| Formula | Symmetry | Functional | Cell volume V (6 atoms) [Å³] |
|---|---|---|---|
| Bi2MgNi2Y | P-3m1 | r2SCAN | 121.0 |